{"formula": "Rh₂Ni₄V", "sg": "P1, no. 1", "xc": "DFT-r2SCAN", "ΔHf [eV atom⁻¹]": -0.12}
{"formula": "ZnSrSi₂", "sg": "Cmcm, no. 63", "xc": "DFT-r2SCAN", "shear elastic modulus [GPa]": 40.3, "Young's modulus of elasticity [GPa]": 100, "ν": 0.24, "theoretical density [g/cm3]": 4.22, "bulk modulus B [GPa]": 63.0}
{"formula": "PdFe₂MgO₆", "sg": "R3, no. 146", "xc": "r2SCAN+U", "bulk/shear modulus ratio": 2.24, "P-wave velocity VP [km s⁻¹]": 7.66, "vt [km s⁻¹]": 4.05, "average sound velocity [km s⁻¹]": 4.53, "Debye temp. [K]": 620, "minimal lattice thermal conductivity (k_min) [W/mK]": 1.9}
{"formula": "SiGe(110) contacted by V₅Si₃", "xc": "DFT-r2SCAN", "interfacial energy [J m-2]": 1.64}
{"formula": "Y3SeS2", "sg": "P-3m1", "xc": "HISS", "average volume per atom [Å^3/atom]": 21.7}
{"formula": "Hg₂RbF₈", "sg": "P1̄, no. 2", "xc": "DFT-r2SCAN", "size of the spin moment per mercury atom with spin-orbit interaction included [Bohr magnetons]": 0.16}
{"formula": "NbInBiO₆", "sg": "P4₂nm, no. 102", "xc": "DFT-r2SCAN", "principal EFG component Vzz at the Bi site [×10²¹ V/m²]": -13.1, "Bi quadrupolar asymmetry parameter ηQ": 0.87, "unsigned quadrupole coupling constant (QCC) of Bi [MHz]": 134, "highest-frequency Bi NQR line [MHz]": 20.9, "principal EFG component Vzz at the In site [×10²¹ V/m²]": 7.09, "In quadrupolar asymmetry parameter ηQ": 0.28}
{"formula": "perovskite EuLiH₃", "xc": "DFT-r2SCAN", "bulk/shear modulus ratio": 0.93, "P-wave velocity VP [km s⁻¹]": 4.77, "vt [km s⁻¹]": 3.17, "average sound velocity [km s⁻¹]": 3.47, "Debye temp. [K]": 475, "minimal lattice thermal conductivity (k_min) [W/mK]": 1.3}
{"formula": "La7Ni2S2", "sg": "Imm2", "xc": "DFT-r2SCAN", "occupation n_3p per S atom": 4.6, "DOS-weighted average of E − EF over occupied S 3p states [eV]": -4.43}
{"formula": "NpRbTeSe", "sg": "R3m, no. 160", "xc": "DFT-HSE06", "calculated Eg^dir [eV]": 1.82}
{"formula": "(112̄0) AgNiPt₂ surface", "sg": "R3̄m, no. 166", "case": "4.1 Å thin film", "xc": "PBEsol+DMFT", "largest screened d-shell local moment in the paramagnetic phase [Bohr magnetons]": 0.874, "maximum equal-time d-shell moment [Bohr magnetons]": 1.056}
{"formula": "IrTe2", "sg": "P-3m1", "case": "(0001) surface", "xc": "r2SCAN+D4", "surface formation energy [J m-2]": 0.39}
{"formula": "InNi₂Se₂S", "sg": "Cc, no. 9", "xc": "DFT-r2SCAN", "calculated band gap [eV]": 0.00}
{"formula": "AlSc₂Y", "sg": "P4/mmm, no. 123", "xc": "DFT-r2SCAN", "saturation magnetic polarisation Js [T]": 0.18, "spin polarization of the density of states at the Fermi level [%]": 29}
{"formula": "Au₂CuMg", "sg": "P4/mmm, no. 123", "xc": "DFT-r2SCAN", "Cu 3d PDOS at EF (states/eV/Cu atom)": 0.085, "Au 5d PDOS at EF (states/eV/Au atom)": 0.058}
{"formula": "In₃AgSr", "sg": "Cmcm, no. 63", "xc": "DFT-r2SCAN", "CIE 1976 lightness": 80, "CIELAB a* (+ red, − green)": 4, "CIELAB b* (+ yellow, − blue)": -3, "CIE 1976 a,b chroma": 5}
{"formula": "GaInNa₂F₆", "sg": "R3, no. 146", "xc": "DFT-r2SCAN", "r2SCAN band gap before spin-orbit correction [eV]": 3.72}
{"formula": "InSH", "sg": "Pm, no. 6", "xc": "DFT (LDA)", "calculated band gap [eV]": 1.50}
{"formula": "Ta₅Zr", "sg": "Cmmm, no. 65", "xc": "DFT-r2SCAN", "ε′(633 nm)": -6.7, "imaginary part of the dielectric constant at a wavelength of 633 nm": 7.4}
{"formula": "SmCoSi", "sg": "P4/nmm", "xc": "DFT-r2SCAN", "interband ε2 at 0.5 eV": 33, "interband ε2 at 0.75 eV": 34, "interband ε2 at 1 eV": 32, "interband ε2 at 1.25 eV": 24, "interband ε2 at 1.5 eV": 18, "interband ε2 at 2 eV": 16}
{"formula": "K2SnP2O7", "sg": "P21/c", "xc": "DFT-r2SCAN", "energy offset between the first and second valence bands [eV]": 0.00}
{"formula": "HoCoGa5", "sg": "P4/mmm", "xc": "DFT-r2SCAN", "occupation n_4p per Ga atom": 2.0, "DOS-weighted average of E − EF over occupied Ga 4p states [eV]": -3.75}
{"formula": "AgIrCl6", "sg": "C2", "case": "at 300 K", "xc": "r2SCAN+rVV10", "κ_lat (a axis) [W/mK]": 1.4, "LTC along the b-axis [W/mK]": 1.3, "lattice thermal conductivity along the c axis [W/mK]": 0.68}
{"formula": "PtSrGe₃", "sg": "I4mm, no. 107", "xc": "r2SCAN-L", "average volume per atom [Å^3/atom]": 21.0}
{"formula": "SnGaF₄", "sg": "C2/m, no. 12", "case": "CB electrons", "xc": "r2SCAN + SOC", "(S²σ/τ)_max at T = 300 K [×10¹⁰ W/(m K² s)]": 10, "(S²σ/τ)_max at T = 600 K [×10¹⁰ W/(m K² s)]": 26, "(S²σ/τ)_max at T = 900 K [×10¹⁰ W/(m K² s)]": 41}
{"formula": "MgRh6SiAs3", "sg": "P-6m2", "xc": "DFT-r2SCAN", "nearest-neighbour Rh–As distance [Å]": 2.41, "nearest-neighbour Rh–Si distance [Å]": 2.47, "nearest-neighbour Mg–As distance [Å]": 2.95}
{"formula": "Ti2Ta2NbC5", "sg": "R3m", "xc": "DFT-r2SCAN", "C_abs/V of a small sphere in water (400–700 nm) [μm²/μm³]": 15, "C_abs/V of a small sphere in water (700–1350 nm) [μm²/μm³]": 9.2}
{"formula": "Al₃GaP₂Sb₂", "sg": "Cm, no. 8", "xc": "DFT-PBEsol", "ΔHf [eV atom⁻¹]": -0.28}
{"formula": "tetragonal Aurivillius-phase barium bismuth titanate", "xc": "DFT-r2SCAN", "r2SCAN band gap before spin-orbit correction [eV]": 2.13, "measured": "BaBi4Ti4O15 (phase not stated): band gap 3.3 eV (powder)"}
{"formula": "CrO₂(100)/TiSi₂(001) [Cmcm]", "xc": "r2SCAN+rVV10", "work of separation (WoS) [J m-2]": 2.94, "shortest nearest-neighbour distance across the interface [Å]": 1.69, "contact potential difference Φ(CrO₂) − Φ(TiSi₂) [eV]": 2.03}
{"formula": "In₄MnZnS₈", "sg": "Cm, no. 8", "case": "at a temperature of 300 K", "xc": "r2SCAN+rVV10", "3rd-order/2nd-order force ratio in percent for thermal displacements with classical statistics": 20, "100 × τ_4ph⁻¹/τ_total⁻¹ for heat-carrying modes": 9, "tunnelling contribution as a percentage of thermal conductivity": 3}
{"formula": "Ag12InSn2", "sg": "I4/m", "xc": "PET-OMat-S (machine-learned potential)", "Voigt–Reuss–Hill shear modulus [GPa]": 16.10, "modulus of elasticity (Hill average) [GPa]": 45.22, "elastic tensor component C11 [GPa]": 94.82, "elastic tensor component C12 [GPa]": 64.77, "elastic tensor component C13 [GPa]": 76.40, "elastic tensor component C33 [GPa]": 88.06}